monoclinic Al4CuNi (space group C2/m) was studied in DFT (r2SCAN), where its unit cell volume (12 atoms) equals 163.4 Å³ and its volume per atom equals 13.61 Å³.
Within r2SCAN+D4, trigonal MgH2CdO2Cl2 (space group P3m1) is found to have a unit cell volume of 110.6 Å³ and a number of formula units Z of 1.
tetragonal MnTaHf (space group I4mm) was studied in DFT (r2SCAN), where its unit cell volume (Z = 2) equals 98.82 Å³.
monoclinic AlScO3 (space group Cm) was studied in SevenNet-l3i5 (machine-learned potential), where its unit cell volume (20 atoms) equals 216.4 Å³.
Within r2SCAN+rVV10, Th(CN2)2 (space group Fddd) is found to have a unit cell volume of 728.6 Å³, a number of atoms in the cell of 56 and a volume per atom of 13.01 Å³.
cubic Ru2HfSc (space group Fm-3m) was studied in DFT (r2SCAN), where its unit cell volume equals 264.0 Å³ and its number of atoms in the cell equals 16.
rhombohedral W6KTe8 (space group R-3) was studied in DFT (r2SCAN), where its unit cell volume (hexagonal axes) equals 1200 Å³ and its number of atoms in the cell equals 45.
paraelectric SbSI (space group Pnma) was studied in LAK, where its unit cell volume equals 403.2 Å³, its number of atoms in the cell equals 12 and its volume per atom equals 33.60 Å³.
Within MACE-MPA-0 (machine-learned potential), Cr2MoSi (space group Ama2) is found to have a unit cell volume of 201.6 Å³, a number of atoms in the cell of 16 and a volume per atom of 12.60 Å³.
Within revPBE, tetragonal NbP (space group I4_1md) is found to have a unit cell volume (8 atoms) of 129.3 Å³.
orthorhombic ZnMgO2 (space group Pmn2_1) was studied in DFT (PBEsol), where its unit cell volume equals 94.86 Å³ and its number of atoms in the cell equals 8.
Within revPBE, chalcopyrite AgGaS2 (space group I-42d) is found to have a unit cell volume of 365.1 Å³ and a number of atoms in the cell of 16.
Li2MgSnSe4 (space group P2/m) was studied in r2SCAN+rVV10, where its unit cell volume (Z = 1) equals 163.7 Å³.
Within PET-OMat-S (machine-learned potential), trigonal MoWNbC3 (space group P3m1) is found to have a unit cell volume (Z = 1) of 65.32 Å³ and a volume per atom of 10.89 Å³.
orthorhombic Ni2Fe (space group Pnma) was studied in DFT (PBEsol), where its unit cell volume (Z = 4) equals 128.1 Å³ and its volume per atom equals 10.68 Å³.
Within DFT (PBEsol), trigonal Ga3PAsSb (space group P3m1) is found to have a unit cell volume (Z = 1) of 142.1 Å³.